According to r2SCAN, Co2NiAl in R3m (remark: another spin order may be lower) has a net moment per formula unit of 3.81 μB.
According to r2SCAN, CuMn4Sc5 in #123 (remark: another spin order may be lower) has a net moment per formula unit of 10.92 μB.
At the r2SCAN+U level, MnO4Se in #62 shows a magnetic moment per formula unit of 0.00 μB.
According to r2SCAN+rVV10, Ge3O24Se8Sn in #14 has a magnetic moment of 0.00 μB/formula unit.
At the HSEsol level, AgCl2Cs in #63 shows a magnetic moment of 0.00 μB/formula unit.
According to r2SCAN+U, alpha-MnNaO2 in #12 has a net magnetic moment of 0.00 μB/formula unit.
At the AM05 level, MnO in Cmc21 shows a total magnetic moment per formula unit of 0.00 μB.
According to r2SCAN, BaCuO5Os in #15 has a net moment of 0.00 μB/formula unit.
According to r2SCAN, NpCo2Ge2 in I4/mmm has a net magnetic moment of 0.00 μB/formula unit.
According to r2SCAN, CuSnY in #194 has a net moment of 0.00 μB/formula unit.
At the r2SCAN+rVV10 level, Cl6LiNaSb in #163 shows a net magnetic moment per f.u. of 1.00 Bohr magnetons.
At the r2SCAN level, NiB in Cmcm shows a net moment of 0.00 μB/formula unit.
At the PBEsol level, AlCoCuNi in #47 (remark: another spin order may be lower) shows a total spin moment per formula unit of 0.76 μB.
At the optB86b-vdW level, Br2InNa in #63 shows a magnetic moment of 0.00 μB/formula unit.
According to PBEsol, AlAs4GaInV in #6 (remark: another spin order may be lower) has a total spin moment of 2.0 μB/formula unit.
According to r2SCAN, Ta3CrVC5 in R3m (remark: another spin order may be lower) has a magnetic moment per formula unit of 1.90 μB.